CdCl2, 2D sheet, bilayer, 0° twist, Cl atop Cd by rev-vdW-DF2 → interlayer binding energy of the bilayer 0.183 J/m²
Cd2PCl, 2D sheet, parallel-stacked bilayer, Cd on top of Cd by PBE+D3(BJ) → interlayer binding energy of the bilayer 0.249 J/m²
ZrS2, sheet, two layers, turned 180°, S over S by LDA → interlayer binding energy of the bilayer 0.165 J/m²
MoSTe, 2D sheet, 2L, θ = 180°, S atop Te by PET-OMAD-S+D3(BJ) (machine-learned potential) → interlayer binding energy of the bilayer 0.737 J/m²
WSTe, 2D sheet, 2L, θ = 180°, S atop W by PBE+D3(BJ) → interlayer binding energy of the bilayer 0.600 J/m²
BiSbSTe2, sheet, two layers, turned 180°, Te over S by PBE+D3(BJ) → interlayer binding energy of the bilayer 0.409 J/m²
Bi2Te2S, 2D sheet, bilayer, 0° twist, Te atop S by r2SCAN+D3(BJ) → interlayer binding energy of the bilayer 0.301 J/m²
InSe, 2D sheet, parallel-stacked bilayer with Se in the hollow position by r2SCAN+rVV10 → interlayer binding energy of the bilayer 0.232 J/m²
Bi2Te3, sheet, two layers, parallel, Te over Te by PBE+D3(BJ) → interlayer binding energy of the bilayer 0.229 J/m²
GaTe, 2D sheet, 2L, θ = 180°, Te atop Ga by PBE+D3(BJ) → interlayer binding energy of the bilayer 0.303 J/m²
WSSe, sheet, two layers, parallel, S over a hollow by PBE+D3(BJ) → interlayer binding energy of the bilayer 0.536 J/m²
GaInTe2, 2D sheet, 2L, θ = 180°, Te atop Te by r2SCAN+D4 → interlayer binding energy of the bilayer 0.116 J/m²